Calculated properties

r²SCAN, with faces that a learned potential relaxed and DFT didn't gives B16Ga4Hf2Mg2Sc5 (P-6m2) an E_form of a 5 nm particle from MLFF-relaxed slabs not re-relaxed in DFT of -0.543 eV per atom.